First-principles data

Ba2CaMg9 (R-3m) by r2SCAN => interband ε2 (3 eV) 6.4, interband ε2 (5 eV) 1.5
KNa3Zn2Ge2 (Pm) by r2SCAN => interband ε2 (0.5 eV) 1.2, interband ε2 (0.75 eV) 2.2, interband ε2 (1 eV) 3.2, interband ε2 (1.25 eV) 2.4, interband ε2 (1.5 eV) 5.1, interband ε2 (2 eV) 17